Computed values

C10H16Cl4CoN6O2 [#15]; r2SCAN+rVV10; total spin moment: 3.00 μB/formula unit
Ag2YBiS4 [#74]; DFT (r2SCAN); total spin moment: 0.00 μB/formula unit
Mn3CoP4 [#6]; DFT (r2SCAN); total spin moment: 0.00 μB/formula unit
pyrite-type zinc diselenide [#205]; DFT (r2SCAN); total spin moment: 0.00 μB/formula unit
LiScRhSb [#216]; DFT (r2SCAN); total spin moment: 0.00 μB/formula unit
Co3Cu [#221]; DFT (PBEsol); total spin moment: 5.21 μB/formula unit
GaHfN2 [P63/mmc]; DFT (r2SCAN); total spin moment: 0.00 μB/formula unit
CrB-type niobium monoboride; BEEF-vdW; total spin moment: 0.00 μB/formula unit
Tc9Al8Ge10 [#8]; DFT (r2SCAN); total spin moment: 0.00 μB/formula unit
TiTaTe4 [#164]; r2SCAN+rVV10; total spin moment: 0.00 μB/formula unit
Ti4CrCN4 [I4mm]; DFT (r2SCAN) (remark: another spin order may be lower); total spin moment: 2.50 μB/formula unit
AgV2O6 [P-1]; hybrid DFT (HSE06) (remark: the magnetic order is undecided); total spin moment: 1.00 μB/formula unit
Cu3Zn2AsO6 [#167]; DFT (r2SCAN); total spin moment: 0.00 μB/formula unit
PdCo2 [#194]; DFT (PBEsol) (remark: another spin order may be lower); total spin moment: 4.06 μB/formula unit
NaTi4Ni3O12 [#204]; PBE+U (remark: another spin order may be lower); total spin moment: 5.0 μB/formula unit
BaCo2P2 [#139]; DFT (r2SCAN) (remark: the magnetic order is undecided); total spin moment: 1.06 μB/formula unit
Mn4CoGe3 [#162]; DFT (PBE); total spin moment: 12.2 μB/formula unit
KTlGa2S4 [#15]; DFT (r2SCAN); total spin moment: 0.00 μB/formula unit
CuTaO3 [#167]; DFT (r2SCAN); total spin moment: 0.00 μB/formula unit
CoCuPt8 [#65]; DFT (r2SCAN) (remark: another spin order may be lower); total spin moment: 4.58 μB/formula unit
MnFePtPd [Pmmm]; DFT (r2SCAN); total spin moment: 0.00 μB/formula unit
KScW2O8 [C2/c]; DFT (r2SCAN); total spin moment: 0.00 μB/formula unit
Ti4N [#10]; DFT (r2SCAN); total spin moment: 0.00 μB/formula unit
Ca3Cr2Si3O12 [Ia-3d]; rev-vdW-DF2 (remark: in its own antiferromagnetic order); total spin moment: 0.00 μB/formula unit
Ni2CoTaO6 [R3]; OFR2 (remark: another spin order may be lower); total spin moment: 3.99 μB/formula unit
Ba3Cu2ScInO5Te2 [#64]; hybrid DFT (HSE06); total spin moment: 0.00 μB/formula unit
natalyite (NaVSi2O6); vdW-DF3-opt2; total spin moment: 2.0 μB/formula unit
BaZnS2 [#62]; DFT (PBE); total spin moment: 0.00 μB/formula unit
Sr12Ga14O33 [P1]; hybrid DFT (HSE06); total spin moment: 0.00 μB/formula unit
BaNi30N6 [#65]; DFT (r2SCAN) (remark: the magnetic order is undecided); total spin moment: 12.64 μB/formula unit
NaCu2O2(SO4)2 [#12]; DFT (r2SCAN); total spin moment: 1.00 μB/formula unit
FrRaF3 [R-3c]; r2SCAN+rVV10; total spin moment: 0.00 μB/formula unit